DFT results

| compound | symmetry | functional | cell volume V (Z = 2) [Å³] |
|---|---|---|---|
| CsRbWO4 | I-4 | DFT-PBEsol | 425.2 |